## AlWF$_6$ (space group C2/m, monoclinic)
r2SCAN+U results
unit cell volume: 200.5 Å³
number of formula units Z: 2

## MgBeH$_4$ (space group Cmcm, orthorhombic)
r2SCANh results
unit cell volume (24 atoms): 212.4 Å³

## Ni4InGaAl2 (space group Pmmm)
PBE results
unit cell volume: 105.3 Å³
number of atoms in the cell: 8
volume per atom: 13.17 Å³

## BiMgPSr₂ (space group P4/mmm)
TM results
unit cell volume: 160.6 Å³
number of atoms in the cell: 5

## CaCSbF (space group Pm)
r2SCAN results
unit cell volume (Z = 16): 1203 Å³

## Ta3MoO6 (space group R3)
PBEsol results
unit cell volume (hexagonal axes, 30 atoms): 334.2 Å³
volume per atom: 11.14 Å³

## NH$_4$HPBr$_3$ (space group P$\bar{1}$, triclinic)
r2SCAN+D4 results
unit cell volume (20 atoms): 356.2 Å³
volume per atom: 17.81 Å³

## Si$_5$C$_4$Ge (space group R3m, rhombohedral)
LDA results
unit cell volume (hexagonal axes): 361.1 Å³
number of atoms in the cell: 30
volume per atom: 12.04 Å³

## YMoSi (space group P4/nmm, tetragonal)
HSE06 results
unit cell volume (Z = 2): 115.5 Å³
volume per atom: 19.25 Å³

## VSn$_3$S$_6$Se$_2$ (space group P2/m, monoclinic)
PBE+D3(BJ) results
unit cell volume: 263.9 Å³
number of formula units Z: 1

## NbW3S8 (space group P-6m2)
GFN1-xTB (tight binding) results
unit cell volume (12 atoms): 203.2 Å³

## CsSrIrH$_6$ (space group F$\bar{4}$3m, cubic)
PBEsol results
unit cell volume (36 atoms): 529.9 Å³

## Zr$_2$TaSb (space group P4/mmm, tetragonal)
PBEsol results
unit cell volume (Z = 1): 81.69 Å³

## Sc$_3$RuAl$_3$Sn$_2$ (space group P$\bar{6}$2m, hexagonal)
r2SCAN+rVV10 results
unit cell volume: 174.6 Å³
number of formula units Z: 1

## Zn4SSePoTe (space group I-4)
LDA results
unit cell volume: 396.7 Å³
number of atoms in the cell: 16

## LiMgPdSn (space group F-43m)
PBEsol results
unit cell volume (Z = 4): 265.5 Å³

## Sr$_3$TiSn$_2$O$_9$ (space group P$\bar{3}$m1, trigonal)
rigid-ion Morse (force field) results
unit cell volume: 194.6 Å³
number of formula units Z: 1

## Ca$_2$TiSiO$_6$ (space group I4/m, tetragonal)
HSE06 results
unit cell volume: 201.4 Å³
number of formula units Z: 2

## V$_6$AuSn (space group Pm$\bar{3}$, cubic)
r2SCAN results
unit cell volume: 121.7 Å³
number of formula units Z: 1

## titanium dioxide (space group P3$_1$21, trigonal)
PBE results
unit cell volume (Z = 3): 180.8 Å³
volume per atom: 20.09 Å³

## NaLuO$_2$ (space group R$\bar{3}$m, rhombohedral)
r2SCAN results
unit cell volume (hexagonal axes): 157.3 Å³
number of atoms in the cell: 12

## NaScP$_2$Se$_6$ (space group P2/c, monoclinic)
r2SCAN results
unit cell volume: 541.6 Å³
number of atoms in the cell: 20

## GaAlNP (space group R3m, rhombohedral)
PET-OMAD-S (machine-learned potential) results
unit cell volume (hexagonal axes, Z = 3): 185.1 Å³

## KNaNdTaO5 (space group P4/nmm)
HSE06 results
unit cell volume (Z = 2): 273.4 Å³